- Fe7W6 μ phase: r2SCAN highest magnetic moment on any atom 2.63 Bohr magnetons, Js 0.00 T, magnitude of the spin polarisation P at the Fermi energy 0.00 %, energy by which FM order is favored over the best competing order -10 meV per magnetic atom
- Co9Fe7 in No. 221: r2SCAN highest magnetic moment on any atom 3.08 Bohr magnetons, Js 2.41 T, magnitude of the spin polarisation P at the Fermi energy 61 %, energy by which FM order is favored over the best competing order 73 meV per magnetic atom
- Mn5Fe in Cmmm: r2SCAN highest magnetic moment on any atom 3.53 Bohr magnetons, Js 0.00 T, magnitude of the spin polarisation P at the Fermi energy 0.00 %, energy by which FM order is favored over the best competing order -181 meV per magnetic atom
- Mo2Si2O7 in C2/m: r2SCAN+U highest magnetic moment on any atom 1.77 Bohr magnetons, Js 0.00 T, energy by which FM order is favored over the best competing order -11 meV per magnetic atom